formula & space group & theory & enthalpy of formation [eV per atom] \\
\hline
CrCo$_2$B$_4$ & Immm & RPA@r2SCAN & -0.32 \\
ScNi2Al & Fm-3m & PBEsol & -0.64 \\